AMSET without the carriers' screening of phonons (r²SCAN's bands fitted to HSE06's, with spin-orbit coupling) run on LuSnSbO₆ (space group P312, No. 149) finished: polar optical phonon (POP) fraction of intrinsic electron scattering at 900 K = 98 %, AMSET peak σS² along the most favourable axis divided by σS² along the least favourable axis at equal n-type doping and 900 K = 1.3, maximum n-type power factor along the best axis at 900 K (AMSET) = 2.3 μW/(cm K²), AMSET n-type conductivity at 900 K for n = 10¹⁹ cm⁻³ = 15 S/cm, electron mobility at n = 10¹⁹ cm⁻³ and 900 K (AMSET) = 9 cm²/Vs
AMSET without the carriers' screening of phonons (r²SCAN's bands fitted to HSE06's, with spin-orbit coupling) run on tungsten(VI) oxide (space group Pbcm, No. 57) finished: polar optical phonon (POP) fraction of intrinsic electron scattering at 900 K = 87 %, AMSET peak σS² along the most favourable axis divided by σS² along the least favourable axis at equal n-type doping and 900 K = 4.0, maximum n-type power factor along the best axis at 900 K (AMSET) = 14.9 μW/(cm K²), AMSET n-type conductivity at 900 K for n = 10¹⁹ cm⁻³ = 17 S/cm, electron mobility at n = 10¹⁹ cm⁻³ and 900 K (AMSET) = 10 cm²/Vs